Calculated properties

1. MnFeGe₂ (#123), 33% unlike-species pairs, P4/mmm ordering: BEEF-vdW (remark: doubtful: it includes the strain energy of another functional's geometry) E_rel (reference: P4/mmm ordering, 67% unlike pairs) 4.604 meV per atom